DFT results

Compound & Symmetry & Case & Functional & Surface energy per unit area [J m-2] \\
\hline
monoclinic iron gallium germanide (Fe5Ga3Ge2) & C2/m & (201)-oriented surface & r2SCAN & 0.96 \\